Computed values

crystal	symmetry	theory	remark	result
YPt6Ga	No. 123	r2SCAN	metallic, and in good metals electrons carry most of the heat	bulk over shear modulus 3.21; longitudinal sound speed 4.14 km/s; transverse sound speed 1.94 km/s; mean sound speed 2.18 km/s; Debye temperature 258 K; minimum lattice thermal conductivity 0.70 W/(m K)
CaCeP2	No. 141	r2SCAN	-	formation energy -1.51 eV/atom